First-principles data

## Y2Fe3Ir (R-3m)
r2SCAN with spin-orbit coupling, self-consistent results
magnetic anisotropy constant K (r²SCAN, self-consistent): -1.04 MJ/m³
magnetocrystalline anisotropy energy (MAE) per magnetic atom from self-consistent r²SCAN calculations: -0.222 meV